Crystal  Symmetry  Method  Lowest zone-center optical phonon frequency (negative if imaginary) [1/cm]
hexagonal Ta₂Ru₃VN₆  No. 187  PBEsol  -198.6